Computed values

compound & space group & functional & result \\
\hline
MgZn3Te4 & P-43m & SevenNet-l3i5 (machine-learned potential) & volume of the unit cell 246.5 Å³; number of atoms in the cell 8; volume per atom 30.82 Å³ \\
MnFeAl2 & Fm-3m & HSE06 hybrid DFT & volume of the unit cell 226.2 Å³; number of formula units Z 4; volume per atom 14.14 Å³ \\
niobium(IV) oxide (NbO2) & Pbca & r2SCAN meta-GGA & volume of the unit cell (24 atoms) 279.9 Å³; volume per atom 11.66 Å³ \\
C8H7Cl2NO & P21/c & r²SCAN+rVV10 & volume of the unit cell 810.9 Å³; number of atoms in the cell 76 \\
Si2GeO6 & C2 & rigid-ion Morse (force field) & volume of the unit cell 247.3 Å³; number of atoms in the cell 18; volume per atom 13.74 Å³ \\
AuI & Cmcm & r²SCAN+D3(BJ) & volume of the unit cell (8 atoms) 271.8 Å³ \\
zirconium(IV) silicate (ZrSiO4) & Imm2 & SevenNet-0+D3(BJ) (machine-learned potential) & volume of the unit cell (Z = 4) 578.7 Å³; volume per atom 24.11 Å³ \\
wolframite-type nickel(II) molybdate & - & HSE06 hybrid DFT & volume of the unit cell (12 atoms) 126.8 Å³; volume per atom 10.57 Å³ \\
TiAg6Al & Pmm2 & EAM (force field) & volume of the unit cell (Z = 1) 137.6 Å³; volume per atom 17.21 Å³ \\
KCaZrBiO6 & F-43m & AM05 & volume of the unit cell (40 atoms) 573.8 Å³ \\
Al8BC5 & R-3m & r2SCAN meta-GGA & volume of the unit cell (hexagonal axes) 495.2 Å³; number of atoms in the cell 42 \\
B2Nb2S7O & Cm & MACE-MPA-0 (machine-learned potential) & volume of the unit cell (24 atoms) 422.9 Å³ \\
AlIn3O4 & Amm2 & GGA-PBEsol & volume of the unit cell 267.6 Å³; number of formula units Z 2 \\
YTa4B4 & Immm & GGA-PBE & volume of the unit cell 239.6 Å³; number of atoms in the cell 18 \\
ZrIrAgIn & F-43m & SCAN & volume of the unit cell (Z = 4) 285.1 Å³ \\
MnPd2In & Fm-3m & HISS & volume of the unit cell (16 atoms) 264.7 Å³ \\
AgGaTe2 & I-42d & PET-OMAD-S (machine-learned potential) & volume of the unit cell 480.1 Å³; number of formula units Z 4 \\
C9H12Cl2N4 & P-1 & r²SCAN+rVV10 & volume of the unit cell (Z = 2) 530.8 Å³ \\
Mn2VTe5 & P1 & r²SCAN+rVV10 & volume of the unit cell 818.9 Å³; number of formula units Z 4; volume per atom 25.59 Å³ \\
MoO(OH) & I4/m & r²SCAN+U & volume of the unit cell (32 atoms) 381.8 Å³ \\
VClF & Pmma & r²SCAN+U & volume of the unit cell 108.2 Å³; number of atoms in the cell 6 \\
MoPt & Pmma & PET-MAD-S 1.6 (machine-learned potential) & volume of the unit cell 60.44 Å³; number of atoms in the cell 4 \\
Pb2SbI & R-3m & r2SCAN meta-GGA & volume of the unit cell (hexagonal axes, Z = 3) 438.1 Å³ \\
UTcC2 & Pnma & r²SCAN+D3(BJ) & volume of the unit cell (16 atoms) 192.1 Å³ \\
ThCo2B2 & I4/mmm & r2SCAN meta-GGA & volume of the unit cell (10 atoms) 125.9 Å³ \\
Nd2Ni12P7 & P-6 & r2SCAN meta-GGA & volume of the unit cell 263.8 Å³; number of formula units Z 1; volume per atom 12.56 Å³ \\
chromium dichloride (CrCl2) & Pnnm & GGA-PBEsol & volume of the unit cell 129.8 Å³; number of formula units Z 2 \\
Ta2NbWCu2 & Cmmm & r²SCAN+SOC & volume of the unit cell 187.6 Å³; number of formula units Z 2 \\
SiSn & P4322 & r2SCAN meta-GGA & volume of the unit cell 215.5 Å³; number of formula units Z 4 \\
lutetium monotelluride (LuTe) & P63/mmc & GGA-PBE & volume of the unit cell 110.8 Å³; number of formula units Z 2; volume per atom 27.70 Å³ \\
RuCu7 & Fm-3m & r2SCAN meta-GGA & volume of the unit cell (Z = 4) 378.5 Å³ \\
La6WO12 & R-3 & r²SCAN+rVV10 & volume of the unit cell (hexagonal axes) 904.0 Å³; number of atoms in the cell 57 \\